1. C12H10AgN5O3 (P-1): r²SCAN+rVV10 formation energy -0.02 eV per atom
2. wurtzite AlN (P63mc), Be on Al's site next to S on N's site: hybrid DFT (HSE06) transition level above valence band (+1/0) 0.30 eV, transition level below conduction band (+1/0) 5.30 eV